Simulation summary

Cs₂NaInF₆ double perovskite / PET-MAD-S 1.6 (machine-learned potential) / volume of the conventional unit cell (40 atoms) 701.4 Å³
BaZnGeSe₄ (space group Ama2) / r2SCAN+rVV10 / cell volume V 798.8 Å³ / number of atoms in the cell 28 / volume per atom 28.53 Å³
K3Be2F7 (space group P21/c) / r2SCAN+rVV10 / volume of the conventional unit cell (Z = 4) 745.9 Å³
SiSn (space group Cm) / GFN1-xTB (tight binding) / conventional cell volume 321.2 Å³ / number of atoms in the cell 12
Cu₄Hg₂SiGeS₈ (space group Pm) / r2SCAN / unit cell volume 312.9 Å³ / number of formula units Z 1
LaScO4 (space group Cm) / SevenNet-0 (machine-learned potential) / unit cell volume (Z = 2) 158.7 Å³ / volume per atom 13.23 Å³
CsTiF₅ (space group Fmm2) / PBE / conventional cell volume (28 atoms) 1007 Å³ / volume per atom 35.97 Å³
pyrochlore lanthanum dititanate (space group Fd3̄m) / PBEsol / conventional cell volume 1114 Å³ / number of atoms in the cell 88 / volume per atom 12.66 Å³
WMo3N4 (space group P-6m2) / PBEsol / unit-cell volume 79.77 Å³ / number of formula units Z 1
Ba2YInTe5 (space group Cmc21) / MS2 / cell volume (Z = 4) 1310 Å³
ErRh₂Si (space group R3̄m) / PBE / unit cell volume (hexagonal axes, 36 atoms) 596.2 Å³
YGeTe₃ (space group R3̄) / r2SCAN+D4 / unit cell volume (hexagonal axes) 1023 Å³ / number of formula units Z 6
CuAl₅O₈ (space group F4̄3m) / r2SCAN+rVV10 / unit cell volume (56 atoms) 513.0 Å³
Zr2SnS2Se4 (space group P3m1) / rev-vdW-DF2 / cell volume V 220.5 Å³ / number of formula units Z 1
Zn₂Si₂P₃Bi (space group C2) / PET-OMat-S (machine-learned potential) / volume of the unit cell 350.0 Å³ / number of formula units Z 2
Au6CdBi (space group Pmm2) / PBEsol / cell volume 149.6 Å³ / number of atoms in the cell 8 / volume per atom 18.69 Å³
Pb₄CdSe₅ (space group I4/m) / BLYP / conventional cell volume (Z = 2) 620.3 Å³
LaGeAlTiO6 (space group F-43m) / r2SCAN / volume of the conventional unit cell 443.7 Å³ / number of atoms in the cell 40
kotulskite (PdTe) (space group P63/mmc) / r2SCAN / conventional cell volume (4 atoms) 86.92 Å³
C15 ZrNi₂ / PBE / volume of the conventional unit cell (Z = 8) 338.6 Å³
HMnO₂ (space group I4/m) / r2SCAN / volume of the conventional unit cell 349.3 Å³ / number of formula units Z 8 / volume per atom 10.92 Å³
RbKO (space group Pnma) / r2SCAN / unit cell volume 273.1 Å³ / number of atoms in the cell 12
CaMgSc₈Cd₂Zn₄ (space group P2/m) / r2SCAN / unit cell volume 340.0 Å³ / number of atoms in the cell 16
FrCs₃Br₄ (space group Cmmm) / r2SCAN / volume of the conventional unit cell (Z = 2) 796.2 Å³ / volume per atom 49.76 Å³